Simulation summary

crystal	symmetry	functional	result
MnNiZn₂	I4/mmm	DFT-r2SCAN	elastic constant (C11) 146 GPa; elastic constant (C12) 126 GPa; elastic constant (C13) 107 GPa; elastic constant (C33) 115 GPa; elastic constant (C44) 97.9 GPa; elastic constant (C66) 69.5 GPa
C₂H₂N₈O₃Pb	C2/c	r2SCAN+rVV10	elastic constant (C44) 9.3 GPa; elastic constant (C55) 48.8 GPa; elastic constant (C66) 13.4 GPa; elastic constant (C15) 0.5 GPa; elastic constant (C25) 5.0 GPa; elastic constant (C35) -2.0 GPa
Al₂InP₃	Cc	DFT-r2SCAN	elastic constant (C46) -13.6 GPa
Pb2CoTeO6	R-3	r2SCAN+U	elastic constant (C11) 176 GPa; elastic constant (C12) 129 GPa; elastic constant (C13) 101 GPa; elastic constant (C33) 231 GPa; elastic constant (C44) 44.5 GPa; elastic constant (C14) 20.6 GPa
In₅Se₇Tl	P2₁/m	r2SCAN+rVV10	elastic constant (C44) 27.1 GPa; elastic constant (C55) 16.0 GPa; elastic constant (C66) 26.9 GPa; elastic constant (C15) 1.6 GPa; elastic constant (C25) 2.3 GPa; elastic constant (C35) 0.1 GPa
Au₄Bi₂Sr₃	C2/m	r2SCAN+rVV10	elastic constant (C44) 23.9 GPa; elastic constant (C55) 30.7 GPa; elastic constant (C66) 21.6 GPa; elastic constant (C15) -13.4 GPa; elastic constant (C25) -24.1 GPa; elastic constant (C35) -13.4 GPa
MgO₃Pd	R3c	DFT-r2SCAN	elastic constant (C11) 307 GPa; elastic constant (C12) 127 GPa; elastic constant (C13) 138 GPa; elastic constant (C33) 262 GPa; elastic constant (C44) 129 GPa; elastic constant (C14) -21.0 GPa
PdPtSi₂	P2₁/m	DFT-r2SCAN	elastic constant (C46) 6.1 GPa
monoclinic yttrium sesquioxide	-	DFT-r2SCAN	elastic constant (C44) 39.9 GPa; elastic constant (C55) 76.9 GPa; elastic constant (C66) 99.6 GPa; elastic constant (C15) 17.2 GPa; elastic constant (C25) 18.6 GPa; elastic constant (C35) -5.9 GPa
La₄Te₃	I4̄3d	r2SCAN+rVV10	elastic constant (C11) 136 GPa; elastic constant (C12) 26.6 GPa; elastic constant (C44) 24.6 GPa
BaCuNiP₂	I4̄m2	DFT-r2SCAN	elastic constant (C11) 154 GPa; elastic constant (C12) 15.1 GPa; elastic constant (C13) 58.8 GPa; elastic constant (C33) 97.1 GPa; elastic constant (C44) 48.5 GPa; elastic constant (C66) 27.5 GPa
Bi₃Gd₅	P6₃/mcm	r2SCAN+rVV10	elastic constant (C11) 113 GPa; elastic constant (C12) 49.6 GPa; elastic constant (C13) 25.6 GPa; elastic constant (C33) 114 GPa; elastic constant (C44) 22.3 GPa
CaF₅Ti	C2/c	r2SCAN+U	elastic constant (C44) 30.2 GPa; elastic constant (C55) 56.4 GPa; elastic constant (C66) 14.8 GPa; elastic constant (C15) 54.5 GPa; elastic constant (C25) -20.9 GPa; elastic constant (C35) -23.0 GPa
Co₅FeMn₆	Immm	DFT-r2SCAN	elastic constant (C44) 131 GPa; elastic constant (C55) 78.8 GPa; elastic constant (C66) 130 GPa
Y4SnTe2Se	P2/m	r2SCAN+rVV10	elastic constant (C11) 118 GPa; elastic constant (C12) 34.5 GPa; elastic constant (C13) 49.6 GPa; elastic constant (C22) 116 GPa; elastic constant (C23) 49.6 GPa; elastic constant (C33) 101 GPa
CuGa₄InTe₈	P4̄2m	r2SCAN+rVV10	elastic constant (C11) 56.9 GPa; elastic constant (C12) 34.9 GPa; elastic constant (C13) 25.9 GPa; elastic constant (C33) 53.3 GPa; elastic constant (C44) 25.5 GPa; elastic constant (C66) 34.9 GPa